Calculated properties

Task: estimate the r2SCAN meta-GGA result for Mg2Cu3Si-type Mn₂Co₃Ge ((11-20) in-plane biaxial strain of -1.5%, no out-of-plane cell relaxation).
Answer: near-Fermi-level density of states (DOS, window half-width ≈ 0.4 eV) 0.596 states/eV per atom, spin polarisation in the vicinity of the Fermi level -45.85 %, maximum local spin moment 3.830 μ_B, energy relative to the unstrained structure 6.431 meV per atom and mean in-plane normal stress in the tension-positive convention -5.377 GPa